Computed values

formula & symmetry & theory & remark & formation energy [eV per atom] & measured \\
\hline
Bi1 O6 Ti1 W1 & F$\bar{4}$3m & DFT-r2SCAN & - & -2.2 & - \\
HfTiAl2 & P4/mmm & DFT-r2SCAN & - & -0.4 & - \\
Re2 S7 Se1 Sn2 & P3m1 & TM & doubtful: it includes the strain energy of another functional's geometry & -0.3 & - \\
Li3RhH6 & C2/m & DFT-r2SCAN & - & -0.5 & - \\
Pb1 U1 & I4$_1$/amd & DFT-r2SCAN & - & -0.1 & Pb1 U1 (phase not stated): formation enthalpy -37.6 kJ/mol (298 K) \\
W2C3 & Cmcm & DFT-HSE06 & - & 1.0 & - \\
B9 Li4 S9 & P$\bar{1}$ & DFT-r2SCAN & - & -0.8 & - \\
Hg1 Na2 Se4 Si1 & I$\bar{4}$2m & r²SCAN+D3(BJ)-ATM & - & -0.8 & - \\
B3 Li1 N6 Sr4 & Im$\bar{3}$m & DFT-r2SCAN & - & -1.3 & - \\
La1 Ni1 Pd1 Sn2 & P4/nmm & DFT-r2SCAN & - & -0.7 & - \\
beta-ferrous sulphate & - & rVV10 & - & -1.3 & FeSO4 (phase not stated): formation enthalpy -928 kJ/mol (298 K) \\
O2 S2 Sn1 Sr2 & C2/m & DFT-r2SCAN & - & -2.1 & - \\
K1 Rb1 Sn1 Te4 Zn1 & I222 & DFT-PBEsol & - & -0.6 & - \\
As1 Br1 Hg3 S4 & P6$_3$mc & revTPSS & - & -0.2 & - \\
Al3 V2 & C2/m & DFT-HSE06 & - & -0.3 & - \\
Co1 Re1 Si1 & P$\bar{6}$2m & DFT-HSE06 & doubtful: it includes the strain energy of another functional's geometry & -0.2 & - \\
C$_8$H$_{16}$I$_4$O$_4$U & P2$_1$/c & r²SCAN+rVV10 & - & -0.5 & - \\
Mg1 P2 Pb1 & I$\bar{4}$2d & PET-OMat-S+D3(BJ) (machine-learned potential) & - & -0.1 & - \\
Ta3Nb2W & Cmmm & DFT-HSE06 & - & 0.0 & - \\
Au2 Eu2 Sn5 & P2$_1$/m & DFT-r2SCAN & - & -0.5 & - \\
Mo2O3 & P4/mbm & r²SCAN+rVV10 & - & -1.8 & - \\
Bi1 Ca1 Cl6 Cs1 & P312 & r²SCAN+rVV10 & - & -2.0 & - \\
Cs2VOF4·H2O & C2/c & r²SCAN+U & - & -2.5 & - \\
SrAgCrSe3 & P21/m & DFT-r2SCAN & - & -1.1 & - \\